Calculated properties

crystal & space group & system & method & remark & result & measured \\
\hline
ThB4O8 & #15 & - & HSE06 & - & magnetization M 0.00 μ_B/atom & - \\
BaAgBiTe3 & P21/m & electrons & r2SCAN + spin-orbit coupling & The undoped crystal's own electrons and holes change the coefficient by 10 μV/K or more up to 10¹⁹ per cm³ at 600 K and up to 10²⁰ at 900 K, and the second set's often at heavier doping and lower temperature too. Those values hang on the gap, and on giving electrons and holes the same relaxation time. r2SCAN usually makes a gap too narrow. HSE06 gives these bands a gap of 0.54 eV & (S²σ/τ)_max at T = 300 K 6.2 ×10¹⁰ W/(m K² s); (S²σ/τ)_max at T = 600 K 11 ×10¹⁰ W/(m K² s); (S²σ/τ)_max at T = 900 K 13 ×10¹⁰ W/(m K² s) & - \\
TlIrCl6 & #166 & - & r2SCAN+rVV10 & - & Cl 3p-band center vs. VBM (occupied states) -2.98 eV & - \\
CdHgZn2Se4 & #111 & [110], [001] shear strain component = +4.5% & HSE06 & - & mean NN distance 2.519 Å; shortest Cd nearest-neighbour distance 2.634 Å; maximum first-shell bond length around cadmium 2.655 Å & - \\
β-In0.5Ga1.5O3/β-In0.25Ga1.75O3 on β-In0.5Ga1.5O3(−201) & - & - & a dielectric-dependent hybrid + spin-orbit coupling & this method failed a lab check: barrier for holes & band offset VBM(β-In0.5Ga1.5O3) − VBM(β-In0.25Ga1.75O3) 0.119 eV & - \\
tetragonal TlS & #140 & - & PBE+D3 & - & a 7.771 Å; unit-cell edge length c 6.876 Å & a = 7.77, c = 6.79 Å (TlSe type, polycrystal, X-ray diffraction) \\
Ti2NbSnN & #63 & - & r2SCAN & - & average atomic basin volume of titanium from Bader analysis 10.9 Å3; average atomic basin volume of niobium from Bader analysis 16.8 Å3; average atomic basin volume of tin from Bader analysis 26.6 Å3; average atomic basin volume of nitrogen from Bader analysis 11.0 Å3 & - \\
CuCrO2 & R-3m & - & r2SCAN+U & - & mean Bader charge on copper atoms 0.60 e; mean Bader charge on chromium atoms 1.85 e; mean Bader charge on oxygen atoms -1.22 e & - \\
MgPt6Al & #123 & - & r2SCAN & - & elastic constant C11 307 GPa; elastic constant C12 186 GPa; elastic constant C13 182 GPa; elastic constant C33 313 GPa; elastic constant C44 118 GPa; elastic constant C66 118 GPa & - \\
Ge–AlxGa1−xAs (x = 0.75) heterointerface, strained to Ge (110) & - & - & HSE06 + spin-orbit coupling & - & band offset VBM(Ge) − VBM(Al0.75Ga0.25As) 1.092 eV; computed energy gap of Ge 0.716 eV; computed energy gap of Al0.75Ga0.25As 1.952 eV & - \\
Li3Pd2Be13 & P-6m2 & (11-22) surface & PBEsol & - & workfunction 4.21 eV & - \\
ZnCo2Cl6 & #15 & - & r2SCAN+U+rVV10 shifted to the HSE06 gap & - & static refractive index n(0) 1.76; ε_inf 3.11; refractive index at 589 nm 1.79; birefringence Δn at long wavelengths 0.041; Δn(589 nm) 0.044; Abbe no. 35 & - \\
C5H3ClCuN2O2 & #57 & - & r2SCAN+rVV10 & - & monolayer thickness between outermost atomic centers 8.02 Å; bulk interlayer spacing 6.42 Å; shortest interlayer contact distance d_min 2.68 Å & - \\
Fe4Ir & #87 & uniaxial strain ∥ [110]: +1% & SevenNet-0 (machine-learned potential) & - & min. optical phonon freq. at Γ (imag. as negative) 112.0 cm^-1 & - \\
Cs2Sn2Se2S & #12 & - & r2SCAN+rVV10 shifted to the HSE06 gap & - & computed absorption onset relative to the band gap 0.22 eV; photon energy at which the direct absorption coefficient reaches 10 μm⁻¹ 1.89 eV; α_dir(589 nm) 18 per μm; limiting efficiency of a 0.5-micrometre-thick solar cell based on the direct absorption spectrum 23.3 % & - \\
Mg3ZnO4(2 1 0) surface & #215 & terminated by half a layer of Mg over 2 O & r2SCAN & - & outward displacement of the outermost Mg atoms relative to the slab centre -0.14 Å & - \\